* valentinite (Sb₂O₃), point defect Sbᵢ: r²SCAN with HSE06 band edges ZPL energy for hole capture by the -3 charge state 1.84 eV, lattice relaxation energy for hole capture by the -3 charge state 0.65 eV, E_em (radiative h⁺ capture, initial charge -3) 1.19 eV, FWHM at 300 K of the luminescence from hole capture by a centre of charge -3 0.47 eV
* EuAg2Si2 [I4/mmm]: MS-PBEl density of states N(E) averaged over approximately E_F ± 0.2 eV 1.244 states/eV per atom, spin polarization ratio near the Fermi energy 78.40 %, max. atomic spin moment m_s 6.479 μB
* ZrCoRuIn [F-43m]: r²SCAN G-modulus 85.1 GPa, E 216 GPa, transverse contraction ratio 0.27, density ρ 9.39 g/cm^3, bulk modulus of elasticity 154 GPa, universal elastic anisotropy index 0.07
* palmierite-type Sr₃V₂O₈ (01-12)/SiC (110) (F-43m): r²SCAN+rVV10 with HSE06 band edges valence band discontinuity ΔE_v (positive if higher in the film) -3.20 eV, conduction band discontinuity ΔE_c (positive if higher in the film) -0.19 eV
* V4W2Zn3C3 [C2/c]: r²SCAN ⟨V_Bader⟩(V) 9.4 Å^3, ⟨V_Bader⟩(W) 15.4 Å^3, ⟨V_Bader⟩(Zn) 16.2 Å^3, ⟨V_Bader⟩(C) 9.8 Å^3
* Sc₆Se₅ [C2/m]: PET-MAD-S 1.6 (machine-learned potential) ΔE_f -1.64 eV per atom
* Ir₅CuZn₆ [Cmmm]: r²SCAN absorption cross section per particle volume (C_abs/V) for a small sphere immersed in water, 400 to 700 nm 18 μm²/μm³, absorption cross section per particle volume (C_abs/V) for a small sphere immersed in water, 700 to 1350 nm 5.9 μm²/μm³
* zincblende GaAs: r²SCAN0 (remark: of the electrons alone, at long wavelengths) refractive index 3.15, birefringence δ 0.000; vs observed: refractive index = 3.3 (below the gap)